r2SCAN gives Ag$_2$ScLa$_2$ (P4/mbm) a V$_{zz}$ at the La nucleus of -2.56 ×10²¹ V/m², an asymmetry parameter of the electric field gradient at La of 0.77, an unsigned quadrupole coupling constant (QCC) of La of 12.7 MHz, a highest zero-field quadrupole resonance frequency of the La nuclei of 2.56 MHz, a V$_{zz}$ at the Sc nucleus of 0.16 ×10²¹ V/m² and an asymmetry parameter of the electric field gradient at Sc of 0.00.
r2SCAN predicts that BiBSe3O9 (P21/c) has a V$_{zz}$ at the Bi nucleus of 12.8 ×10²¹ V/m², an asymmetry parameter of the electric field gradient at Bi of 0.58, an unsigned quadrupole coupling constant (QCC) of Bi of 131 MHz, a highest zero-field quadrupole resonance frequency of the Bi nuclei of 21.2 MHz, a V$_{zz}$ at the B nucleus of -0.43 ×10²¹ V/m² and an asymmetry parameter of the electric field gradient at B of 0.74.
r2SCAN predicts that Ti4TaIn (C2/m) has a V$_{zz}$ at the Ta nucleus of 26.5 ×10²¹ V/m², an asymmetry parameter of the electric field gradient at Ta of 0.36, an unsigned quadrupole coupling constant (QCC) of Ta of 2031 MHz, a highest zero-field quadrupole resonance frequency of the Ta nuclei of 430 MHz, a V$_{zz}$ at the In nucleus of 4.79 ×10²¹ V/m² and an asymmetry parameter of the electric field gradient at In of 0.78.
r2SCAN predicts that Cu$_6$GeWSe$_8$ (P6$_3$mc) has a V$_{zz}$ at the Ge nucleus of -0.26 ×10²¹ V/m², an asymmetry parameter of the electric field gradient at Ge of 0.00, an unsigned quadrupole coupling constant (QCC) of Ge of 1.25 MHz, a highest zero-field quadrupole resonance frequency of the Ge nuclei of 0.208 MHz, a V$_{zz}$ at the W nucleus of 2.08 ×10²¹ V/m² and an asymmetry parameter of the electric field gradient at W of 0.00.
r2SCAN predicts that Sn$_2$Mg$_6$La (P4/mmm) has a V$_{zz}$ at the La nucleus of 4.24 ×10²¹ V/m², an asymmetry parameter of the electric field gradient at La of 0.00, an unsigned quadrupole coupling constant (QCC) of La of 21.1 MHz, a highest zero-field quadrupole resonance frequency of the La nuclei of 4.53 MHz, a V$_{zz}$ at the Sn nucleus of 15.1 ×10²¹ V/m² and an asymmetry parameter of the electric field gradient at Sn of 0.00.
r2SCAN+rVV10 gives OsAg$_2$Br$_6$ (R-3) a V$_{zz}$ at the Ag nucleus of 3.14 ×10²¹ V/m², an asymmetry parameter of the electric field gradient at Ag of 0.22, a V$_{zz}$ at the Br nucleus of 30.5 ×10²¹ V/m², an asymmetry parameter of the electric field gradient at Br of 0.33, an unsigned quadrupole coupling constant (QCC) of Br of 227 MHz and a highest zero-field quadrupole resonance frequency of the Br nuclei of 116 MHz.
r2SCAN+rVV10 gives In$_2$Cd$_2$HgBr$_6$ (P2/m) a V$_{zz}$ at the Cd nucleus of 4.91 ×10²¹ V/m², an asymmetry parameter of the electric field gradient at Cd of 0.62, a V$_{zz}$ at the In nucleus of -27.5 ×10²¹ V/m², an asymmetry parameter of the electric field gradient at In of 0.06, an unsigned quadrupole coupling constant (QCC) of In of 513 MHz and a highest zero-field quadrupole resonance frequency of the In nuclei of 85.4 MHz.
r2SCAN predicts that NaSbTeO$_6$ (P-31c) has a V$_{zz}$ at the Na nucleus of -0.22 ×10²¹ V/m², an asymmetry parameter of the electric field gradient at Na of 0.00, an unsigned quadrupole coupling constant (QCC) of Na of 0.544 MHz, a highest zero-field quadrupole resonance frequency of the Na nuclei of 0.272 MHz, a V$_{zz}$ at the Sb nucleus of 6.01 ×10²¹ V/m² and an asymmetry parameter of the electric field gradient at Sb of 0.00.
r2SCAN predicts that Ni$_2$CoCa$_4$C$_5$ (C2/m) has a V$_{zz}$ at the Co nucleus of 11.9 ×10²¹ V/m², an asymmetry parameter of the electric field gradient at Co of 0.37, an unsigned quadrupole coupling constant (QCC) of Co of 120 MHz, a highest zero-field quadrupole resonance frequency of the Co nuclei of 25.4 MHz, a V$_{zz}$ at the Ni nucleus of 8.77 ×10²¹ V/m² and an asymmetry parameter of the electric field gradient at Ni of 0.29.
r2SCAN+U gives RuFeO$_4$ (P2$_1$/c) a V$_{zz}$ at the Fe nucleus of 2.72 ×10²¹ V/m², an asymmetry parameter of the electric field gradient at Fe of 0.93, a V$_{zz}$ at the Ru nucleus of -5.68 ×10²¹ V/m², an asymmetry parameter of the electric field gradient at Ru of 0.58, an unsigned quadrupole coupling constant (QCC) of Ru of 63.2 MHz and a highest zero-field quadrupole resonance frequency of the Ru nuclei of 17.9 MHz.
r2SCAN+rVV10 gives Sn4Se3S (Pm) a V$_{zz}$ at the S nucleus of -4.69 ×10²¹ V/m², an asymmetry parameter of the electric field gradient at S of 0.25, an unsigned quadrupole coupling constant (QCC) of S of 7.87 MHz and a highest zero-field quadrupole resonance frequency of the S nuclei of 3.97 MHz.
r2SCAN+rVV10 gives Mg2Cd3Se5 (I-4m2) a V$_{zz}$ at the Mg nucleus of 0.27 ×10²¹ V/m², an asymmetry parameter of the electric field gradient at Mg of 0.01, an unsigned quadrupole coupling constant (QCC) of Mg of 1.31 MHz and a highest zero-field quadrupole resonance frequency of the Mg nuclei of 0.393 MHz.
r2SCAN+rVV10 predicts that CsLiTe2 (I-42d) has a V$_{zz}$ at the Cs nucleus of 0.44 ×10²¹ V/m², an asymmetry parameter of the electric field gradient at Cs of 0.00, an unsigned quadrupole coupling constant (QCC) of Cs of 0.037 MHz, a highest zero-field quadrupole resonance frequency of the Cs nuclei of 0.008 MHz, a V$_{zz}$ at the Li nucleus of -0.07 ×10²¹ V/m² and an asymmetry parameter of the electric field gradient at Li of 0.00.
r2SCAN gives Sc$_8$As$_3$Te$_4$Se (R-3m) a V$_{zz}$ at the As nucleus of -0.35 ×10²¹ V/m², an asymmetry parameter of the electric field gradient at As of 0.54, an unsigned quadrupole coupling constant (QCC) of As of 2.62 MHz, a highest zero-field quadrupole resonance frequency of the As nuclei of 1.37 MHz, a V$_{zz}$ at the Se nucleus of -1.20 ×10²¹ V/m² and an asymmetry parameter of the electric field gradient at Se of 0.00.
r2SCAN+rVV10 predicts that SnSr$_2$Se$_4$ (P2$_1$/m) has a V$_{zz}$ at the Sn nucleus of -2.54 ×10²¹ V/m² and an asymmetry parameter of the electric field gradient at Sn of 0.23.
r2SCAN+rVV10 gives TiPu$_2$Na$_2$Se$_6$ (C2/m) a V$_{zz}$ at the Na nucleus of -0.23 ×10²¹ V/m², an asymmetry parameter of the electric field gradient at Na of 0.00, an unsigned quadrupole coupling constant (QCC) of Na of 0.573 MHz, a highest zero-field quadrupole resonance frequency of the Na nuclei of 0.286 MHz, a V$_{zz}$ at the Ti nucleus of -1.50 ×10²¹ V/m² and an asymmetry parameter of the electric field gradient at Ti of 0.80.